crystal, symmetry, method, remark, result
NaLaO₂, I4₁/amd, hybrid DFT (HSE06), -, net magnetic moment per formula unit 0.00 μB
Li3MnH5, P4/mbm, DFT (r2SCAN), -, net moment 0.00 μB per formula unit
Sr₃Fe₂O₄F₂, I4/mmm, DFT (r2SCAN), another spin order may be lower, net magnetic moment per formula unit 7.44 μB
VPtSi, F-43m, DFT-PBEsol, another spin order may be lower, magnetic moment per formula unit 0.99 μB
CeRu₂Si₂, I4/mmm, B3LYP, -, magnetic moment per formula unit 1.02 μB
LaRuSb₂, P4/nmm, r²SCAN+rVV10, -, magnetic moment per formula unit 0.00 μB
L12 Cu3Au, Pm-3m, DFT-PBE, -, total spin moment 0.00 μB per formula unit
Pt3Bi2Se2, I213, r²SCAN+rVV10, -, total spin moment 0.00 μB per formula unit
Ba₄BiS₂, Cmcm, DFT (LDA), -, total spin moment 0.50 μB/formula unit
ZrVSe4, C2/m, r²SCAN+rVV10, -, magnetic moment 1.10 μB per formula unit
DyIrGe, Pnma, DFT (r2SCAN), 4f moments left out, net magnetic moment 0.00 μB per formula unit
β-AgGaO₂, -, hybrid DFT (HSE06), -, magnetic moment per formula unit 0.00 μB
YNbN₂, P6₃/mmc, hybrid DFT (HSE06), -, magnetic moment 0.00 μB/formula unit
Cs₂PdBr₄Cl₂, I4/mmm, r²SCAN+rVV10, -, total spin moment 0.00 μB per formula unit
MnZn12, Im-3, DFT (r2SCAN), another spin order may be lower, magnetic moment 3.47 μB/formula unit
PdCuIn₂, P6₃/mmc, rev-vdW-DF2, -, magnetic moment 0.00 μB/formula unit
Cs₂MnSnTe₄, Fddd, DFT-PBE, other calculations of this phase find no net moment, total spin moment 5.00 μB per formula unit
Al₂Se₂S, Cc, DFT (r2SCAN), -, total magnetic moment per formula unit 0.00 μB
MoSb₂O₆, Pc, r²SCAN+rVV10, -, total magnetic moment 0.00 μB per formula unit
NaCu₃Hf₂O₆, P6₃/mcm, r²SCAN+U, -, total magnetic moment 0.00 μB/formula unit
CaIr₂Si₂, I4/mmm, DFT (r2SCAN), -, net magnetic moment 0.00 μB/formula unit
Y₂Ni₃In₅, Cmc2₁, DFT (r2SCAN), -, net magnetic moment 0.00 μB per formula unit
VF₂, Fm-3m, DFT-PBE, another spin order may be lower, magnetic moment per formula unit 3.0 μB
Ag₅Au₄Zn₂, P2/m, DFT (r2SCAN), -, total magnetic moment 0.00 μB/formula unit
Ga₁₃O₂N₁₁, I-4m2, DFT-PBEsol, -, net magnetic moment per formula unit 0.00 μB
Rb2ZnBr4, Pnma, DFT (r2SCAN), -, magnetic moment per formula unit 0.00 μB
Rb₂BaW₂O₈, C2/c, DFT (r2SCAN), -, net magnetic moment per formula unit 0.00 μB
B₁₆TeSe₁₅, Cm, r²SCAN+D4, -, total spin moment 0.00 μB/formula unit
Mg₁₇CoAl₁₁, Cm, DFT-PBE, -, net moment per formula unit 0.00 μB
Cs₃RuF₆, C2/m, DFT (r2SCAN), -, magnetic moment per formula unit 1.0 μB
EuAgSn₃, I4mm, WC, another spin order may be lower, magnetic moment 6.96 μB/formula unit
Na₂MgSb₂, P4/mbm, DFT (r2SCAN), -, total spin moment 0.00 μB per formula unit